r2SCAN with HSE06 band edges run on monoclinic La3AgO6 (#10), Ag interstitial (Ag_i) (remark: further charges may be stable) finished: number of unpaired electrons in the +3 charge state = 0.00, number of unpaired electrons in the +2 charge state = 1, number of unpaired electrons in the +1 charge state = 0.00, number of unpaired electrons in the 0 charge state = 1, number of unpaired electrons in the -1 charge state = 0.00
r2SCAN with HSE06 band edges run on 2H-barium nickel trioxide, Ba-on-Ni antisite (Ba_Ni) finished: number of unpaired electrons in the -1 charge state = 1, number of unpaired electrons in the -2 charge state = 0.00